Computed values

Q: What does HSE06 give for SnGeSi6 in Cm?
A: The mean distance from Sn to its 4 nearest neighbours is 2.551 Å and the mean distance from Ge to its 4 nearest neighbours is 2.444 Å.